DFT results

* MgSnO2 (Cm): PBE unit cell volume (24 atoms) 391.8 Å³
* VSeTe (#156): r2SCAN+rVV10 (remark: doubtful) unit cell volume 209.2 Å³, number of formula units Z 3
* Ba2HgO3 (#15): MACE-MPA-0 (machine-learned potential) unit cell volume (48 atoms) 1003 Å³, volume per atom 20.89 Å³
* VMo (#65): r²SCAN unit cell volume 57.57 Å³, number of atoms in the cell 4